r²SCAN+rVV10 run on amorphous Si77Zr23 oxide (remark: a learned potential made the glass) finished: constant-volume specific heat (harmonic approximation, 100 K) = 0.236 kJ/(kg K), constant-volume specific heat (harmonic approximation, 150 K) = 0.364 kJ/(kg K), constant-volume specific heat (harmonic approximation, 200 K) = 0.470 kJ/(kg K), constant-volume specific heat (harmonic approximation, 250 K) = 0.557 kJ/(kg K), constant-volume specific heat (harmonic approximation, 300 K) = 0.629 kJ/(kg K), constant-volume specific heat (harmonic approximation, 400 K) = 0.735 kJ/(kg K)
DFT (r2SCAN) run on Mg4CaS5 (space group C2/m) finished: bulk modulus = 74 GPa
r²SCAN+rVV10 run on alpha-Sb5O7I finished: n(Sb 5s) per atom summed over filled states = 1.5, occupied Sb 5s band center relative to the valence band maximum = -6.31 eV, n(Sb 5p) per atom summed over filled states = 1.6, occupied Sb 5p band center relative to the valence band maximum = -3.73 eV, n(O 2p) per atom summed over filled states = 5.0, occupied O 2p band center relative to the valence band maximum = -3.46 eV
DFT (r2SCAN) run on Pt3Ni3Mn2 (space group Pmmm) finished: calculated fundamental gap including spin–orbit effects = 0.00 eV